Calculated properties

formula & symmetry & method & magnetic moment [μB per atom] \\
\hline
YAuS$_{2}$ & P$\bar{4}$2$_{1}$m & r²SCAN & 0.00 \\
BaTiO3 & C2 & r²SCAN & 0.00 \\
Nb2CoB4 & C2/m & r²SCAN & 0.00 \\
Na$_{2}$PdO$_{2}$ & Immm & r2SCAN+rVV10 & 0.00 \\
ScTiN2 & I41/amd & r²SCAN & 0.00 \\
Ag$_{3}$AuI$_{4}$ & Pm$\bar{3}$m & r2SCAN+rVV10 & 0.00 \\
K$_{2}$CdPb & Cmcm & r2SCAN+rVV10 & 0.00 \\
Ba$_{2}$MnRuO$_{6}$ & I4/mmm & r2SCAN+U & 0.00 \\